First-principles data

Task: estimate the r2SCAN meta-GGA result for Ba$_{2}$GeIr$_{3}$O$_{12}$ (space group R$\bar{3}$m).
Answer: d$_{NN}$(Ge–O) 1.86 angstrom, d$_{NN}$(Ir–O) 1.90 angstrom and d$_{NN}$(Ba–O) 2.84 angstrom

Q: What does r2SCAN meta-GGA give for Sr2Ni3RhAs4 (space group P-4m2)?
A: The d$_{NN}$(Ni–As) is 2.40 angstrom, the d$_{NN}$(Rh–As) is 2.50 angstrom and the d$_{NN}$(Sr–As) is 3.20 angstrom.

Q: What does r2SCAN meta-GGA give for Ta4V3 (space group P6/mmm)?
A: The NN V–V separation is 2.48 angstrom and the NN Ta–Ta separation is 2.57 angstrom.

Task: estimate the r2SCAN meta-GGA result for rhombohedral pyrochlore Zn$_{2}$La$_{3}$Sb$_{3}$O$_{14}$.
Answer: d$_{NN}$(Zn–O) 1.88 angstrom, d$_{NN}$(Sb–O) 1.94 angstrom and d$_{NN}$(La–O) 2.42 angstrom